DFT results

triclinic C16H28N10O10Zn (#2) by DFT-HSE06 => theoretical min. direct gap 5.01 eV, theoretical band-gap energy (incl. SOC) 5.01 eV
hexagonal MoN2 (#194), -1.2% uniaxial strain along [11-20] by DFT-PBEsol => lowest zone-center optical phonon frequency (negative if imaginary) 161.9 cm⁻¹, mean κ_lat (T = 300 K) 130.6 W/(m·K), lattice thermal conductivity κ⊥ (normal to c) at 300 K 127.4 W/(m·K), c-axis κ_lat at 300 K 136.9 W/(m·K), average κL at 300 K (isotopically pure) 184.6 W/(m·K)